Compound  Space group  Case  Method  Remark  Result
NiCuTe<sub>2</sub>  P-4m2  -  r2SCAN+rVV10  -  magnitude of e²qQ/h at the Ni site 11.2 MHz; highest ν<sub>NQR</sub>(Ni) 5.58 MHz; main component V<sub>zz</sub> of the EFG tensor at Te -12.3 ×10²¹ V/m²; tellurium electric field gradient (EFG) asymmetry parameter 0.10
RuZrHf<sub>2</sub>  P4/mmm  -  r2SCAN meta-GGA  -  main component V<sub>zz</sub> of the EFG tensor at Hf 3.33 ×10²¹ V/m²; hafnium electric field gradient (EFG) asymmetry parameter 0.00; magnitude of e²qQ/h at the Hf site 271 MHz; highest ν<sub>NQR</sub>(Hf) 58.1 MHz; main component V<sub>zz</sub> of the EFG tensor at Zr 2.36 ×10²¹ V/m²; zirconium electric field gradient (EFG) asymmetry parameter 0.00
FeSnSe<sub>2</sub>O<sub>6</sub>  P2<sub>1</sub>  -  r2SCAN+U+rVV10  -  mass density 5.23 g cm⁻³; energy above the convex hull of competing phases 250 meV atom⁻¹
Y6Pd2S  P21/c  -  r2SCAN meta-GGA  -  Fermi-level DOS projected onto Y 4d orbitals (per eV per Y atom) 1.02; Fermi-level DOS projected onto Pd 4d orbitals (per eV per Pd atom) 0.14; Fermi-level DOS projected onto S 3p orbitals (per eV per S atom) 0.045
a-ZrO<sub>2</sub>–Al<sub>2</sub>O<sub>3</sub>–Ta<sub>2</sub>O<sub>5</sub> (69.3 mol% ZrO<sub>2</sub>, 23.5 mol% Al<sub>2</sub>O<sub>3</sub>, 7.2 mol% Ta<sub>2</sub>O<sub>5</sub>)  -  -  r2SCAN+rVV10  a learned potential made the glass  ρ 5.19 g cm⁻³
SnRu<sub>5</sub>Zr<sub>2</sub>Si<sub>2</sub>  P4/mbm  119Sn nuclear gamma resonance (NGR) spectrum  r2SCAN meta-GGA  -  Sn Mössbauer isomer shift with respect to CaSnO<sub>3</sub> or SnO<sub>2</sub> 1.30 mm/s; ΔE<sub>Q</sub>(Sn) -0.85 mm/s; main component V<sub>zz</sub> of the EFG tensor at Sn 10.2 ×10²¹ V/m²; tin electric field gradient (EFG) asymmetry parameter 0.00
A-lanthana  -  oxygen divacancy (v<sub>O</sub>–v<sub>O</sub>)  r2SCAN meta-GGA  -  binding energy (v<sub>O</sub><sup>+</sup> + v<sub>O</sub><sup>2+</sup> → (v<sub>O</sub>-v<sub>O</sub>)<sup>3+</sup>, > 0 is attractive) -0.20 eV; binding energy (v<sub>O</sub><sup>+</sup> + v<sub>O</sub><sup>+</sup> → (v<sub>O</sub>-v<sub>O</sub>)<sup>2+</sup>, > 0 is attractive) -0.15 eV; binding energy (v<sub>O</sub><sup>0</sup> + v<sub>O</sub><sup>+</sup> → (v<sub>O</sub>-v<sub>O</sub>)<sup>+</sup>, > 0 is attractive) 0.09 eV; binding energy (v<sub>O</sub><sup>0</sup> + v<sub>O</sub><sup>0</sup> → (v<sub>O</sub>-v<sub>O</sub>)<sup>0</sup>, > 0 is attractive) -0.25 eV
Pd<sub>3</sub>NiTi<sub>8</sub>  P4/mmm  -  r2SCAN meta-GGA  metallic, and in good metals electrons carry most of the heat  K/G 2.42; P-wave velocity V<sub>P</sub> 5.90 km s⁻¹; transverse sound velocity 3.04 km s⁻¹; average elastic wave velocity v<sub>m</sub> 3.41 km s⁻¹; Debye temperature T<sub>D</sub> 406 K; minimum lattice thermal conductivity 1.1 W/(m K)
Sc<sub>4</sub>YO  Cmcm  (010) slab, Y termination above Sc  r2SCAN meta-GGA  -  outward displacement of the outermost Y atoms relative to the slab centre 0.09 Å
a-P<sub>14</sub>Se<sub>86</sub> (at.%)  -  -  r2SCAN+rVV10  a learned potential made the glass; this method failed its lab check; its conductivities tend to be low  κ<sub>AF</sub> at room temperature 0.141 W/(m K); coefficient of thermal diffusivity at room temperature 0.108 mm²/s
CdBe3STe3  R3m  -  r2SCAN meta-GGA  -  enthalpy of formation -0.52 eV per atom
H2O6P2RbV  Cmc21  T = 300 K  r2SCAN+U  -  median velocity of phonons carrying heat along the worst-conducting direction 2.0 km s⁻¹; median lifetime of phonons carrying heat along the worst-conducting direction 8.1 ps
NbSe<sub>2</sub>Br<sub>2</sub>  C2/m  holes  r2SCAN + spin-orbit coupling  The undoped crystal's own electrons and holes change the coefficient by 10 μV/K or more up to 10¹⁹ per cm³ at 900 K, and the second set's often at heavier doping and lower temperature too. Those values, of which some even have their sign reversed, hang on the gap, and on giving electrons and holes the same relaxation time. r2SCAN usually makes a gap too narrow. HSE06 gives these bands a gap of 1.73 eV  Seebeck coefficient at 600 K and a carrier concentration of 1e+18 cm⁻³ 714 uV/K; Seebeck coefficient at 600 K and a carrier concentration of 1e+19 cm⁻³ 518 uV/K; Seebeck coefficient at 600 K and a carrier concentration of 1e+20 cm⁻³ 320 uV/K; Seebeck coefficient at 600 K and a carrier concentration of 1e+21 cm⁻³ 129 uV/K
CuGeIrS<sub>4</sub>  Imma  -  r2SCAN meta-GGA  -  second-order elastic constant C<sub>44</sub> 75.7 GPa; second-order elastic constant C<sub>55</sub> 71.7 GPa; second-order elastic constant C<sub>66</sub> 47.6 GPa
EuIrGe3  I4mm  -  revPBE+D3  -  orientation-averaged shear modulus G 46.9 GPa; aggregate Young's modulus 122 GPa; isotropic Poisson's ratio 0.305; elastic stiffness c11 172 GPa; elastic stiffness c12 53.4 GPa; elastic stiffness c13 79.2 GPa
CsMoH2Cl8  P-1  -  r2SCAN+U+rVV10  -  Neel temperature 2.3 K; magnetic transition temperature from mean-field theory (MFT) 4.2 K; Curie–Weiss temperature 0.30 K; energy span of the magnon dispersion 3.4 meV; max. magnon speed 1.1 km s⁻¹; slowest magnon speed 0.22 km s⁻¹
Zn<sub>2</sub>Pt<sub>2</sub>Ba  I4/mmm  1 GPa  DFT (PBEsol)  -  lowest q = 0 optical phonon frequency ν<sub>opt</sub> (minus sign if imaginary) 60.04 cm⁻¹
film of rhombohedral AlF<sub>3</sub>(10-14) on monoclinic As<sub>2</sub>S<sub>3</sub>(010)  -  -  r2SCAN+rVV10  -  separation work 0.21 J/m2; smallest cross-interface atomic separation 2.98 Å; interface dipole 0.36 eV
NiSb<sub>2</sub>O<sub>4</sub>  P4<sub>2</sub>/mbc  evaluated at temperature T = 600 K  r2SCAN+U  -  percentage ratio of third-order to harmonic forces under classical thermal sampling 23; % of heat-carrying phonon scattering from 4ph processes 31; percentage of lattice thermal conductivity from wave-like tunnelling 27
ordered CdS<sub>0.5</sub>Se<sub>0.25</sub>Te<sub>0.25</sub>  P4mm  -  DFT-LDA  -  lowest q = 0 optical phonon frequency ν<sub>opt</sub> (minus sign if imaginary) 31.63 cm⁻¹
MoZr<sub>8</sub>  I4/mmm  -  r2SCAN meta-GGA  -  atomic volume 22.2 Å^3/atom
PtY<sub>2</sub>B<sub>10</sub>  Pbam  -  r2SCAN meta-GGA  -  reflectance at 450 nm 37 %; reflectance at 550 nm 39 %; reflectance at 633 nm 37 %; reflectance at 650 nm 36 %
indium gallium zinc oxide (ZnInGaO<sub>4</sub>)  R3m  Na-for-In substitution, in the growth environment that most promotes this defect  r2SCAN with HSE06 band edges  further charges may be stable  E<sub>form</sub> (E<sub>F</sub> at midgap) 3.01 eV
Ni<sub>4</sub>HfSi<sub>2</sub>  P4<sub>2</sub>/mnm  -  r2SCAN meta-GGA  -  volume-specific absorption cross-section σ<sub>abs</sub>/V of a small sphere in H₂O (400–700 nm) 21 μm²/μm³; volume-specific absorption cross-section σ<sub>abs</sub>/V of a small sphere in H₂O (700–1350 nm) 4.8 μm²/μm³